Calculated properties

formula; space group; functional; result
Fr2SnAs2; Ibam; r2SCAN+rVV10; "unit-cell volume 814.2 Å³; number of formula units Z 4"
Ga5CoHf; P4/mmm; r²SCAN; "unit-cell volume 109.7 Å³; number of formula units Z 1"
K2NaYF6; P21/c; r2SCAN+rVV10; "unit-cell volume 320.0 Å³; number of atoms in the cell 20"
CsBrCl2; R-3m; r²SCAN; cell volume V (hexagonal axes, 12 atoms) 401.4 Å³
rock-salt zirconium nitride; -; optB88-vdW; "unit-cell volume 97.04 Å³; number of formula units Z 4"
Ni2LaBaP2; P-3m1; SevenNet-l3i5 (machine-learned potential); "conventional cell volume 124.8 Å³; number of atoms in the cell 6"
TiNb4In; Cmmm; r²SCAN; "cell volume V 218.9 Å³; number of atoms in the cell 12; volume per atom 18.24 Å³"
VFe2Se3; P21/m; r2SCAN+rVV10; cell volume V (Z = 2) 242.2 Å³
PdNiSi2; Pmc21; MACE-MPA-0 (machine-learned potential); unit-cell volume (8 atoms) 107.1 Å³
KAs4O6(N3); P6/mmm; r2SCAN+rVV10; "cell volume V 218.8 Å³; number of formula units Z 1; volume per atom 15.63 Å³"
Gd2BaO4; Fd-3m; r²SCAN; "volume of the unit cell (56 atoms) 1026 Å³; volume per atom 18.33 Å³"
SnLa2F8; R-3m; r²SCAN; "unit-cell volume (hexagonal axes) 480.2 Å³; number of formula units Z 3"
SrCaZr2O6; Imm2; SevenNet-l3i5 (machine-learned potential); "cell volume 279.2 Å³; number of atoms in the cell 20; volume per atom 13.96 Å³"
wurtzite indium arsenide; P63mc; LDA; "volume of the conventional unit cell 108.7 Å³; number of formula units Z 2"
Cs2NaCrCl6; P-3m1; r2SCAN+U+rVV10; conventional cell volume (Z = 1) 280.9 Å³
tritin octafluoride; P21/c; rev-vdW-DF2; unit cell volume (22 atoms) 350.2 Å³